DFT results

With DFT-r2SCAN, we obtain for the Mo₄Ta(118) surface (I4/mmm) a γ_surf of 3.29 J m-2.